DFT results

formula  symmetry  method  remark  ratio of bulk to shear moduli (K/G)  longitudinal wave speed c$_{L}$ [km s⁻¹]  transverse acoustic velocity [km s⁻¹]  mean sound speed [km s⁻¹]  Debye temperature θ$_{D}$ [K]  minimum lattice thermal conductivity [W m-1 K-1]
Nb$_{4}$CS$_{5}$  C2/m, no. 12  r²SCAN  metallic, and in good metals electrons carry most of the heat  1.43  5.78  3.48  3.85  442  1.1